DFT results

compound	space group	case	lab value	functional	remark	theoretical VBM–CBM gap [eV]
Ti4CuSnC2	P-6m2, No. 187	-	-	r2SCAN	-	0.0
Ca8AgAl2	Immm	-	-	r2SCAN	-	0.0
TiNb2N3	Cm, No. 8	-	-	HISS	-	0.0
MgCd5As4	Ibca	-	-	HSE06	-	0.4
RhV3S6	P-1, No. 2	-	-	HSE06	-	1.0
InSe	C2/m, No. 12	-1.5% biaxial strain in the (100) plane	unstrained InSe (γ, R3m): band gap 1.29 eV	optB88-vdW	doubtful: it relaxed to a cell whose proportions differ from the given one's by over 8%	0.5
Sr2CoScO6	C2/m, No. 12	-	-	HSE06	-	0.8
AgPd3S4	P4_2/m, No. 84	-	-	HSE06	-	0.0
BeSiO3	Cc, No. 9	-	-	HSE06	-	7.5
KTl2AsCl6	R-3, No. 148	-	-	HSE06	-	4.2
cubic K2SnCl6	Fm-3m	-	-	HSE06	-	3.7
Ti2AsTe2	R-3m	-	-	r2SCAN+rVV10	-	0.0
Ba2Cu2RhF12	P-1, No. 2	-	-	HSE06	-	0.8
MoGeO2	P3m1, No. 156	-	-	HSE06	-	0.0
BeSiN2	P-4m2	-	-	HSE06	-	4.7
BiInS2	P2_1/c, No. 14	-	-	HSE06	-	0.9